r2SCAN+rVV10 predicts that SnSTe [P-3m1] has a lowest optical phonon frequency at Γ (imaginary shown as negative) of 22.25 cm-1.

r2SCAN+D3(BJ) gives SbAs3Se6 [P21/m] (+0.8% uniaxial strain along [100]) an electron effective mass of 0.24 m_0.